{"formula": "orthorhombic BaMnO₄Zn", "sg": "Fmm2, #42", "xc": "DFT (PBEsol)", "remark": "doubtful: it relaxed to a cell whose proportions differ from the given one's by over 8%", "hole mass (harmonic mean over directions) [m_e]": 1.648, "largest spin moment on one atom [μB]": 2.559}
{"formula": "BiRu2O7", "sg": "I212121", "xc": "DFT (r2SCAN)", "field gradient Vzz (Bi) [×10²¹ V/m²]": -48.3, "field gradient's asymmetry (Bi)": 0.66, "quadrupole coupling size (Bi) [MHz]": 493, "highest NQR line (Bi) [MHz]": 79.2}
{"formula": "hexagonal AsHf₄P₂Sb", "sg": "P6̄m2, #187", "xc": "DFT (r2SCAN)", "bulk modulus [GPa]": 137}
{"formula": "orthorhombic La₂O₄SiTe", "sg": "Pbcm, #57", "xc": "hybrid DFT (HSE06)", "electronic permittivity": 5.23, "refractive index": 2.29, "birefringence": 0.031, "reflectance below the gap": 0.153, "electronic polarisability [Å³ per formula unit]": 18.9}
{"formula": "monoclinic NiO₇P₂Sr", "sg": "P2₁/c, #14", "case": "T = 300 K", "xc": "r²SCAN+U", "frequency below which heat is carried in 100 nm grains (50%) [cm-1]": 63, "frequency below which heat is carried in 100 nm grains (90%) [cm-1]": 170}
{"formula": "rhombohedral Mg₂S₅Zn₃", "sg": "R3m, #160", "xc": "DFT (r2SCAN)", "lowest optical phonon at the zone centre (negative if imaginary) [cm⁻¹]": 48.01, "mean electronic relative permittivity": 4.697, "long-wavelength refractive index (mean over directions)": 2.167, "birefringence (extraordinary less ordinary index)": -0.028}
{"formula": "orthorhombic Bi₂K₄Zn", "sg": "C222₁, #20", "xc": "r²SCAN+rVV10", "energy above hull [meV/atom]": 0.0, "cohesive energy [eV/atom]": 1.96, "density [g/cm³]": 3.81, "formation energy with spin-orbit coupling [eV/atom]": -0.460}
{"formula": "6H-SiC(0001) with a LaPd₃ overlayer", "xc": "DFT (r2SCAN)", "interface energy [J/m²]": 1.62}